1. hexagonal LaTe (lanthanum monotelluride) (P6₃/mmc, hexagonal): MACE-MPA-0 (machine-learned potential) unit-cell volume (Z = 2) 138.5 Å³, volume per atom 34.63 Å³
2. monoclinic Co₂CuF₉ (C2, monoclinic): r2SCAN+U unit-cell volume 323.3 Å³, number of formula units Z 2
3. monoclinic MnCrPGe (Cm, monoclinic): MACE-MPA-0 (machine-learned potential) (remark: doubtful: it relaxed to a cell whose proportions differ from the given one's by over 8%) unit-cell volume (Z = 2) 103.7 Å³
4. monoclinic WMoHg₂O₈ (C2, monoclinic): r2SCAN unit-cell volume 329.4 Å³, number of formula units Z 2
5. orthorhombic CrBaF₄ (Cmc2₁, orthorhombic): r2SCAN+U unit-cell volume (24 atoms) 367.0 Å³, volume per atom 15.29 Å³
6. cubic GaYBr₆ (Fm-3m, cubic): SevenNet-l3i5 (machine-learned potential) unit-cell volume 1316 Å³, number of formula units Z 4
7. orthorhombic CdHg₂SeS₂ (Cmc2₁, orthorhombic): r2SCAN+rVV10 unit-cell volume 636.0 Å³, number of atoms in the cell 24, volume per atom 26.50 Å³
8. tetragonal Co₅NiTi (P4/mmm, tetragonal): PBEsol unit-cell volume 82.70 Å³, number of atoms in the cell 7